Calculated properties

Calculations on substitutional N on the O site (N_O) in orthorhombic perovskite bismuth indate (space group Pna2₁, #33) (Wyckoff site 4a, x = 0.05, y = 0.61, z = 0.46) with r2SCAN with HSE06 band edges yield a zero-phonon line energy E_ZPL for capture of an electron by the defect with charge 0 of 3.04 eV, a structural relaxation energy after a defect of charge 0 captures an electron of 0.70 eV, a mean phonon energy of the q → q − 1 electron-capture transition with q = 0 of 50 meV, a lower bound to the Huang-Rhys S factor for electron capture at a centre in charge state 0 of 14.2 and a luminescence band maximum for radiative capture of an electron by the defect with charge 0 of 2.33 eV.